First-principles data

## FeOHCl (P2$_{1}$/c)
r2SCAN+U+rVV10 shifted to the HSE06 gap results
direct optical absorption onset E$_{onset}$ at 1 μm⁻¹: 4.52 eV
theoretical absorption edge offset above E$_{g}$: 0.53 eV
direct optical absorption onset E$_{onset}$ at 10 μm⁻¹: 5.49 eV
α at 589 nm (direct transitions only): 0.00 per μm
theoretical maximum power conversion efficiency of a 0.5 μm thick solar cell from direct absorption: 0.0 %

## NpO$_{5}$P (Pnma)
r2SCAN shifted to the HSE06 gap results
direct optical absorption onset E$_{onset}$ at 1 μm⁻¹: 3.32 eV
theoretical absorption edge offset above E$_{g}$: 0.04 eV
direct optical absorption onset E$_{onset}$ at 10 μm⁻¹: 4.53 eV
α at 589 nm (direct transitions only): 0.00 per μm
theoretical maximum power conversion efficiency of a 0.5 μm thick solar cell from direct absorption: 1.6 %

## NaIF$_{6}$ (R$\bar{3}$)
r2SCAN shifted to the HSE06 gap + SOC results
direct optical absorption onset E$_{onset}$ at 1 μm⁻¹: 5.04 eV
theoretical absorption edge offset above E$_{g}$: 0.04 eV
direct optical absorption onset E$_{onset}$ at 10 μm⁻¹: 5.04 eV
α at 589 nm (direct transitions only): 0.00 per μm
theoretical maximum power conversion efficiency of a 0.5 μm thick solar cell from direct absorption: 0.0 %

## C$_{26}$H$_{40}$FeN$_{2}$O$_{2}$ (P$\bar{1}$)
r2SCAN+rVV10 shifted to the HSE06 gap results
direct optical absorption onset E$_{onset}$ at 1 μm⁻¹: 6.04 eV
theoretical absorption edge offset above E$_{g}$: 1.03 eV
direct optical absorption onset E$_{onset}$ at 10 μm⁻¹: 6.38 eV
α at 589 nm (direct transitions only): 0.00 per μm
theoretical maximum power conversion efficiency of a 0.5 μm thick solar cell from direct absorption: 0.0 %

## CsTl2MgF5 (Immm)
r2SCAN shifted to the HSE06 gap results
direct optical absorption onset E$_{onset}$ at 1 μm⁻¹: 4.89 eV
theoretical absorption edge offset above E$_{g}$: 0.11 eV
direct optical absorption onset E$_{onset}$ at 10 μm⁻¹: 5.03 eV
α at 589 nm (direct transitions only): 0.00 per μm
theoretical maximum power conversion efficiency of a 0.5 μm thick solar cell from direct absorption: 0.0 %

## Al$_{2}$BaSe$_{4}$ (I422)
r2SCAN+rVV10 shifted to the HSE06 gap results
direct optical absorption onset E$_{onset}$ at 1 μm⁻¹: 4.26 eV
theoretical absorption edge offset above E$_{g}$: 0.12 eV
direct optical absorption onset E$_{onset}$ at 10 μm⁻¹: 4.82 eV
α at 589 nm (direct transitions only): 0.00 per μm
theoretical maximum power conversion efficiency of a 0.5 μm thick solar cell from direct absorption: 0.0 %

## MnLuCsS$_{3}$ (Cmcm)
r2SCAN+rVV10 shifted to the HSE06 gap results
direct optical absorption onset E$_{onset}$ at 1 μm⁻¹: 3.41 eV
theoretical absorption edge offset above E$_{g}$: 0.15 eV
direct optical absorption onset E$_{onset}$ at 10 μm⁻¹: 3.55 eV
α at 589 nm (direct transitions only): 0.00 per μm
theoretical maximum power conversion efficiency of a 0.5 μm thick solar cell from direct absorption: 1.7 %

## Mg(XeF2)2(AsF6)2 (Pbam)
r2SCAN+rVV10 shifted to the HSE06 gap results
direct optical absorption onset E$_{onset}$ at 1 μm⁻¹: 5.21 eV
theoretical absorption edge offset above E$_{g}$: 0.05 eV
direct optical absorption onset E$_{onset}$ at 10 μm⁻¹: 6.96 eV
α at 589 nm (direct transitions only): 0.00 per μm
theoretical maximum power conversion efficiency of a 0.5 μm thick solar cell from direct absorption: 0.0 %

## UIn$_{2}$Br$_{4}$F$_{2}$ (C2/m)
r2SCAN+rVV10 shifted to the HSE06 gap results
direct optical absorption onset E$_{onset}$ at 1 μm⁻¹: 3.80 eV
theoretical absorption edge offset above E$_{g}$: 0.55 eV
direct optical absorption onset E$_{onset}$ at 10 μm⁻¹: 4.81 eV
α at 589 nm (direct transitions only): 0.00 per μm
theoretical maximum power conversion efficiency of a 0.5 μm thick solar cell from direct absorption: 0.4 %

## C$_{10}$H$_{16}$Br$_{2}$N$_{2}$Ni (P$\bar{1}$)
r2SCAN+rVV10 shifted to the HSE06 gap results
direct optical absorption onset E$_{onset}$ at 1 μm⁻¹: 4.14 eV
theoretical absorption edge offset above E$_{g}$: 0.30 eV
direct optical absorption onset E$_{onset}$ at 10 μm⁻¹: 5.22 eV
α at 589 nm (direct transitions only): 0.00 per μm
theoretical maximum power conversion efficiency of a 0.5 μm thick solar cell from direct absorption: 0.0 %

## perovskite scandium chromite
r2SCAN+U shifted to the HSE06 gap results
direct optical absorption onset E$_{onset}$ at 1 μm⁻¹: 4.61 eV
theoretical absorption edge offset above E$_{g}$: 0.26 eV
direct optical absorption onset E$_{onset}$ at 10 μm⁻¹: 4.96 eV
α at 589 nm (direct transitions only): 0.00 per μm
theoretical maximum power conversion efficiency of a 0.5 μm thick solar cell from direct absorption: 0.0 %

## KF$_{3}$ (P2$_{1}$2$_{1}$2$_{1}$)
r2SCAN shifted to the HSE06 gap results
direct optical absorption onset E$_{onset}$ at 1 μm⁻¹: 4.36 eV
theoretical absorption edge offset above E$_{g}$: 0.01 eV
direct optical absorption onset E$_{onset}$ at 10 μm⁻¹: 4.42 eV
α at 589 nm (direct transitions only): 0.00 per μm
theoretical maximum power conversion efficiency of a 0.5 μm thick solar cell from direct absorption: 0.0 %

## NbKO$_{2}$F$_{2}$ (P2$_{1}$/m)
r2SCAN shifted to the HSE06 gap results
direct optical absorption onset E$_{onset}$ at 1 μm⁻¹: 4.86 eV
theoretical absorption edge offset above E$_{g}$: 0.58 eV
direct optical absorption onset E$_{onset}$ at 10 μm⁻¹: 4.92 eV
α at 589 nm (direct transitions only): 0.00 per μm
theoretical maximum power conversion efficiency of a 0.5 μm thick solar cell from direct absorption: 0.0 %